Computed values

Calculations on Hg6S2SeTe3 (Cm, no. 8) with LDA yield a unit cell volume (Z = 2) of 709.0 Å³ and a volume per atom of 29.54 Å³.

With r2SCAN, we obtain for TiCu3Al (Cmcm, no. 63) a cell volume of 259.6 Å³ and a number of formula units Z of 4.

With PBEsol, we obtain for Zr2PtSi2 (P4/mbm, no. 127) a unit cell volume (10 atoms) of 165.1 Å³.

With r2SCAN, we obtain for Mg2TeSe (R-3m) a unit-cell volume (hexagonal axes, 12 atoms) of 280.4 Å³ and a volume per atom of 23.37 Å³.